Computed values

r²SCAN+U predicts that SrCoF6 [C2/m] has a me* (DOS) of 27 m_0, a Nc at room temperature of 3.6e+21 cm^-3, a CB1–CB2 separation within the CBM spin channel of 0.38 eV, a mh of 6.8 m_0, an effective hole mass for density of states calculations of 7.3 m_0 and an effective density of states in the valence band at room temperature of 4.9e+20 cm^-3.